First-principles data

We ran HSE06 on UMo2O8 (Pban) and found that its computed minimum vertical gap between the valence and conduction bands is 1.17 eV and its computed Eg (with SOC) is 1.09 eV.

We ran r2SCAN on La1 Na1 O6 Sb1 Sc1 (Pc) and found that its computed minimum vertical gap between the valence and conduction bands is 4.55 eV and its computed Eg (with SOC) is 4.48 eV.

When C8H8Br2CoN2S2 (C2/c) is calculated with HSE06, the computed minimum vertical gap between the valence and conduction bands is 2.97 eV.

When Nd2Ta2O7Cl2 (C2/m) is calculated with GW (G0W0@r2SCAN) (remark: 4f levels left out), the computed minimum vertical gap between the valence and conduction bands is 5.35 eV, the spectral weight of the quasiparticle peak at the VBM is 0.76, the Z_CBM is 0.81, the computed Eg (with SOC) is 5.02 eV and the computed smallest same-k valence-to-conduction gap with SOC is 5.27 eV.